Simulation summary

[r²SCAN+rVV10] cubic cesium tin sulfide Cs2Sn2S3 [I213]: conduction-band density of states effective mass = 1.85 m_e, minimum directional electron effective mass = 0.67 m_e, heaviest principal electron mass = 0.67 m_e, energy separation to the next conduction band at the CBM = 0.07 eV, hole density-of-states effective mass = 0.44 m_e, hole effective mass in the lightest direction = 0.48 m_e
[r²SCAN+rVV10] BiSbOS2 [P4/nmm]: conduction-band density of states effective mass = 1.31 m_e, minimum directional electron effective mass = 0.12 m_e, heaviest principal electron mass = 9.62 m_e, energy separation to the next conduction band at the CBM = 0.13 eV, hole density-of-states effective mass = 0.53 m_e, hole effective mass in the lightest direction = 0.04 m_e
[r²SCAN] rhombohedral Li2GeTeO6 [R3]: conduction-band density of states effective mass = 0.56 m_e, minimum directional electron effective mass = 0.50 m_e, heaviest principal electron mass = 0.76 m_e, energy separation to the next conduction band at the CBM = 3.20 eV, hole density-of-states effective mass = 17.63 m_e, hole effective mass in the lightest direction = 4.37 m_e
[r²SCAN+rVV10] trigonal thallium lanthanum cadmium selenide TlLaCd3Se5 [P3m1]: conduction-band density of states effective mass = 0.17 m_e, minimum directional electron effective mass = 0.14 m_e, heaviest principal electron mass = 0.32 m_e, energy separation to the next conduction band at the CBM = 0.89 eV, hole density-of-states effective mass = 3.21 m_e, hole effective mass in the lightest direction = 0.88 m_e